Compound & Symmetry & Functional & Remark & Total magnetic moment per formula unit [μB] \\
\hline
LiSrCl3 & Cmcm & r2SCAN0 & - & 0.00 \\
Fe2Ru3Co4Ni & Pm & DFT-PBEsol & another spin order may be lower & 9.9 \\
Zr6TiV3Ag2 & Cmmm & DFT-r2SCAN & doubtful; another spin order may be lower & 4.41 \\
BiMnO2Cl & P21/m & r2SCAN+U+rVV10 & - & 0.00 \\
UP2O8I & C2/m & DFT-r2SCAN & - & 0.00 \\
Li3AlP2 & P-4m2 & LAK & - & 0.00 \\
LiAlSi2As4 & I-4 & DFT-r2SCAN & - & 0.00 \\
Sc2GeP & I41/amd & DFT-r2SCAN & - & 0.00 \\
Eu3Ga5 & Cmcm & DFT-r2SCAN & - & 0.00 \\
Tb2Rh3Ge5 & Ibam & DFT-r2SCAN & 4f moments left out; the magnetic order is undecided & 0.1 \\
CdMnTe2 & R3m & DFT-PBEsol & not the ground state & 5.00 \\
In6WO12 & R-3 & HSEsol & - & 0.00 \\